First-principles data

tetragonal TaPd₂ (I4/mmm, tetragonal), (001)-oriented surface, 4.2 Å slab; HSEsol; theoretical band gap 0.00 eV
monoclinic BeAs₂ (P2₁/c, monoclinic), (100)-oriented surface, 8.4 Å slab; HSE06; theoretical band gap 1.69 eV
monoclinic CoMnS₄ (P2₁/c, monoclinic); HSE06; theoretical band gap 1.13 eV
tetragonal MgPt₂Ga (I4/mmm, tetragonal); HSE06; theoretical band gap 0.00 eV